## AlGeS3 in No. 162
r2SCAN+D4 results
volume: 20.4 Å³/atom

## AsSeI in No. 14
r2SCAN+rVV10 results
mean electron effective mass: 0.62 m_e

## CrMnCa2O6 in No. 14
r2SCAN+U results
remark: the magnetic order is undecided
net magnetic moment: 0.10 μB/atom

## BaS2O3 in P-1
r2SCAN+rVV10 results
formation energy: -2.00 eV/atom

## FeTiAs in No. 139
r²SCAN results
density: 6.86 g/cm³
cohesive energy: 4.77 eV/atom
states at Fermi level: 0.48 per eV per atom

## AlGaInN3 in No. 156
GGA-PBEsol results
mean electron effective mass: 0.13 m_e

## SnCdSiS4 in No. 82
r2SCAN+rVV10 results
lowest optical vibration at Γ: -78 cm⁻¹
highest vibration at Γ, with the longitudinal shift: 538 cm⁻¹

## Co4NbYB4 in No. 123
r²SCAN results
share of sunlight that a flat surface absorbs: 44 %
plasmonic quality −ε1/ε2 at 450 nm: 0.00
reflectance at 450 nm: 48 %
contrast of the reflectance between polarisations at 450 nm: 7 points